Computed values

Task: estimate the r²SCAN result for Ag2TiSiO5 in P4/nmm, No. 129.
Answer: specific heat capacity at constant volume cV (T = 298 K) 0.451 kJ/(kg K)